Computed values

compound & space group & method & remark & result \\
\hline
cubic TiTe & Fm-3m & PBE & not the ground state & cell volume V 184.7 Å³; number of atoms in the cell 8 \\
hexagonal LaFI2 & P63/mmc & rev-vdW-DF2 & - & cell volume V (Z = 2) 247.6 Å³ \\
trigonal InGaNSb & P3m1 & PET-OMat-S (machine-learned potential) & - & cell volume V 89.61 Å³; number of formula units Z 1 \\
In2GaN2As & P3m1 & rev-vdW-DF2 & - & cell volume V 110.7 Å³; number of formula units Z 1; volume per atom 18.45 Å³ \\
monoclinic KLa4In2N3 & P21/m & r²SCAN & - & cell volume V 499.8 Å³; number of atoms in the cell 20; volume per atom 24.99 Å³ \\
orthorhombic CoNi3Cu4 & Fmm2 & PBEsol & - & cell volume V 348.2 Å³; number of formula units Z 4 \\
tetragonal KSm3Cu8Si8 & P4/mmm & r²SCAN & - & cell volume V 326.2 Å³; number of formula units Z 1 \\
cubic FeRh2Cu & Fm-3m & r²SCAN & - & cell volume V (16 atoms) 207.5 Å³ \\